We ran PBEsol on Co2AuAgSr2Si4 [C222] (remark: another spin order may be lower) and found that its net moment per formula unit is 2.17 μB.